| formula | space group | case | method | remark | result |
|---|---|---|---|---|---|
| CaZnF4 | No. 88 | electron carriers | HSE06 with spin–orbit coupling | - | thermoelectric power at room temperature and a carrier density of 1e+18 cm⁻³ -420 μV K⁻¹; thermoelectric power at room temperature and a carrier density of 1e+19 cm⁻³ -228 μV K⁻¹; thermoelectric power at room temperature and a carrier density of 1e+20 cm⁻³ -77 μV K⁻¹ |
| Ta4Sb2AsP | P-3m1 | - | HISS | doubtful: it relaxed to a cell whose proportions differ from the given one's by over 8% | calculated band gap Eg 0.00 eV |
| Mg2Rh3Sb2 | No. 160 | - | r2SCAN | - | Drude plasma energy ħΩ_p 3.81 eV; √⟨v_F²⟩ 7.18 ×10⁵ m/s; interconnect figure of merit ρλ 24.8 ×10⁻¹⁶ Ω m²; smallest principal plasma frequency 2.58 eV; max. plasma freq. 4.29 eV; ρλ along the most favorable axis 19.6 ×10⁻¹⁶ Ω m² |
| PbLa3I3 | No. 214 | - | r²SCAN+rVV10 | - | bare conduction-electron plasma energy Ep 1.64 eV; energy of the lowest-lying plasmon 1.27 eV; optical transparency window width ΔE above the plasmon 0.00 eV; solar energy absorption of an opaque layer 67 %; daylight transmission at 10 nm thickness 57 %; average interband ε₂ between 800 and 2500 nm 11 |
| AuScS2 | R3m | - | r2SCAN | - | me* (∥ ab) 0.48 m0; electron effective mass along c 0.46 m0 |
| La2TiPt4Ga3 | P-4m2 | - | r2SCAN | - | mean Bader basin volume V_Bader of La 21.3 Å3; mean Bader basin volume V_Bader of Ti 11.3 Å3; mean Bader basin volume V_Bader of Pt 24.9 Å3; mean Bader basin volume V_Bader of Ga 14.3 Å3 |
| BaSr5Te6 | No. 12 | 600 K | r²SCAN+rVV10 | - | third-order force as a percentage of the second-order force for classical thermal displacements 29; percent of heat-carrying phonon scattering due to four-phonon processes 20 |
| Ag2CuBrCl3 | No. 166 | - | r²SCAN+U | - | mean net atomic charge of Ag from Bader analysis 0.67 e; mean net atomic charge of Cu from Bader analysis 0.75 e; mean net atomic charge of Br from Bader analysis -0.40 e; mean net atomic charge of Cl from Bader analysis -0.57 e |
| Ca3InGa | - | film with its surfaces parallel to the (001) planes, approximately 8 Å in thickness, {110}-oriented with respect to the parent tetragonal axes | HSE06 | - | calculated band gap Eg 0.00 eV |
| K3Ag3SbAs | No. 160 | - | SOGGA11 | - | median energy of optical excitations 2.919 eV |
| Ta2Ni(110) grown on NaHF2(01-12) | - | - | r²SCAN+rVV10 | this method failed a lab check: work of separation | W_sep 0.82 J/m^2 |
| Ca4Cu3Sb8 | No. 115 | - | r²SCAN+rVV10 | - | mean net atomic charge of Ca from Bader analysis 1.39 e; mean net atomic charge of Cu from Bader analysis -0.20 e; mean net atomic charge of Sb from Bader analysis -0.62 e |
| monolayer WTeS stacked on monolayer MoxW1−xTe2 (x = 0.5) | - | - | HSE06 with r²SCAN's spin-orbit shift | - | calculated bandgap of Mo0.5W0.5Te2 1.286 eV; calculated bandgap of WTeS 1.649 eV |
| CdAsCl | No. 11 | - | r²SCAN+rVV10 | - | hole DOS effective mass 1.2 m0; hole effective density of states (Nv) at room temperature 3.3e+19 cm⁻³; energy offset between the first and second valence bands 1.83 eV |
| La2ScSn2 | No. 71 | - | PBEsol | - | average DOS within approximately ±0.2 eV of the Fermi level 1.005 states/eV per atom; GH 36.75 GPa; isotropic Young's modulus in the Voigt–Reuss–Hill (VRH) scheme 92.03 GPa; unscreened plasma energy averaged over polarisation directions 2.243 eV; ρ × λ (directional average) 27.05 10⁻¹⁶ Ω m²; Poisson's ratio (Hill) 0.252 |
| LiRe2O2F6 | No. 5 | - | r2SCAN | - | net magnetization 0.00 μB/atom |